First-principles data

## AgIn₃As₂Se₂ in P-4m2, tetragonal
hybrid DFT (HSE06) results
calculated band gap: 0.45 eV